| Compound | Symmetry | Functional | Result | experiment |
|---|---|---|---|---|
| YSc2ZrO | P4/mmm | DFT (r2SCAN) | modulus of rigidity 44.7 GPa; Young's modulus (Y) 113 GPa; Poisson's ratio σ 0.26; density ρ 4.74 g/cm3; bulk modulus B 77.7 GPa; universal anisotropy index (5G_V/G_R + K_V/K_R − 6) 1.2 | - |
| Y2TaNbSi2 | #115 | DFT (r2SCAN) | modulus of rigidity 59.2 GPa; Young's modulus (Y) 151 GPa; Poisson's ratio σ 0.27; density ρ 6.76 g/cm3; bulk modulus B 109 GPa; universal anisotropy index (5G_V/G_R + K_V/K_R − 6) 2.3 | - |
| orthorhombic FeB4 | - | DFT (r2SCAN) | modulus of rigidity 207 GPa; Young's modulus (Y) 499 GPa | - |
| SrCu2PdO4 | Ama2 | r2SCAN+U | modulus of rigidity 78 GPa; Young's modulus (Y) 201 GPa | - |
| Tl3SbS4 | #2 | r2SCAN+rVV10 | modulus of rigidity 9.8 GPa; Young's modulus (Y) 25.8 GPa; Poisson's ratio σ 0.31; density ρ 6.51 g/cm3; bulk modulus B 22.6 GPa; universal anisotropy index (5G_V/G_R + K_V/K_R − 6) 0.74 | Tl3SbS4 (P1): density = 6.45 g/cm³ (X-ray density, X-ray diffraction) |
| MnFeAl4N6 | R3m | DFT (r2SCAN) | modulus of rigidity 95 GPa; Young's modulus (Y) 245 GPa | - |
| PdPt3In4 | #146 | r2SCAN+rVV10 | modulus of rigidity 39 GPa; Young's modulus (Y) 109 GPa | - |
| La2Fe2In | #71 | DFT (r2SCAN) | modulus of rigidity 25.7 GPa; Young's modulus (Y) 67.0 GPa; Poisson's ratio σ 0.30; density ρ 6.91 g/cm3; bulk modulus B 55.7 GPa; universal anisotropy index (5G_V/G_R + K_V/K_R − 6) 0.43 | - |
| NASICON-type AgHf2(PO4)3 | - | DFT (r2SCAN) | modulus of rigidity 50 GPa; Young's modulus (Y) 132 GPa | - |
| CsCuTeS3 | P213 | r2SCAN+rVV10 | modulus of rigidity 4 GPa; Young's modulus (Y) 10 GPa | - |
| PdGeRuO6 | #102 | DFT (r2SCAN) | modulus of rigidity 107 GPa; Young's modulus (Y) 280 GPa; Poisson's ratio σ 0.31; density ρ 6.80 g/cm3; bulk modulus B 240 GPa; universal anisotropy index (5G_V/G_R + K_V/K_R − 6) 2.7 | - |
| Mg2Ni3IrSi4 | P-4m2 | DFT (r2SCAN) | modulus of rigidity 57.3 GPa; Young's modulus (Y) 153 GPa; Poisson's ratio σ 0.33; density ρ 6.26 g/cm3; bulk modulus B 150 GPa; universal anisotropy index (5G_V/G_R + K_V/K_R − 6) 0.16 | - |
| K2HfO3 | #62 | DFT (PBEsol) | modulus of rigidity 25 GPa; Young's modulus (Y) 65 GPa | - |
| C12H8O3 | P-1 | r2SCAN+rVV10 | modulus of rigidity 5.6 GPa; Young's modulus (Y) 14.8 GPa; Poisson's ratio σ 0.32; density ρ 1.56 g/cm3; bulk modulus B 13.1 GPa; universal anisotropy index (5G_V/G_R + K_V/K_R − 6) 10 | - |
| Gd11Y5O24 | C2 | DFT (r2SCAN) | modulus of rigidity 60.6 GPa; Young's modulus (Y) 159 GPa; Poisson's ratio σ 0.31; density ρ 6.86 g/cm3; bulk modulus B 143 GPa; universal anisotropy index (5G_V/G_R + K_V/K_R − 6) 0.11 | - |
| Mg2MoO4 | #91 | r2SCAN+U | modulus of rigidity 65.6 GPa; Young's modulus (Y) 172 GPa; Poisson's ratio σ 0.31; density ρ 4.39 g/cm3; bulk modulus B 151 GPa; universal anisotropy index (5G_V/G_R + K_V/K_R − 6) 0.42 | - |